Simulation summary

Calculations on Ge_In-N_O in cubic In2O3 with r²SCAN yield an E_rel (lowest found at r = 4.01 Å, q = 0, zero at the nearest pair) of 0.30 eV, an E_rel (lowest found at r = 4.11 Å, q = 0, zero at the nearest pair) of 0.16 eV and an E_rel (lowest found at r = 4.55 Å, q = 0, zero at the nearest pair) of 0.23 eV.
With r²SCAN, we obtain for Si on C's site next to Ti on Si's site in 4H-SiC (P63mc) an E_rel (lowest found at r = 3.15 Å, q = 0, zero at the nearest pair) of -0.16 eV, an E_rel (lowest found at r = 3.61 Å, q = 0, zero at the nearest pair) of 0.27 eV and an E_rel (lowest found at r = 4.4 Å, q = 0, zero at the nearest pair) of 0.37 eV.
Calculations on O_S-Ti_Mo in 2H-MoS2 (P6_3/mmc) with r²SCAN yield an E_rel (lowest found at r = 3.98 Å, q = -2, zero at the nearest pair) of 0.22 eV, an E_rel (lowest found at r = 4.61 Å, q = -2, zero at the nearest pair) of 0.32 eV and an E_rel (lowest found at r = 5.08 Å, q = -2, zero at the nearest pair) of 0.23 eV.
With r²SCAN, we obtain for B_Ge-P_Ge in zinc-blende Si0.5Ge0.5 (an ordered alloy) an E_rel (lowest found at r = 5.55 Å, q = 0, zero at the nearest pair) of 0.04 eV.
With r²SCAN, we obtain for Al_Mg-Va_O in rock-salt MgO an E_rel (lowest found at r = 3.64 Å, q = +3, zero at the nearest pair) of -0.18 eV and an E_rel (lowest found at r = 4.7 Å, q = +3, zero at the nearest pair) of -0.18 eV.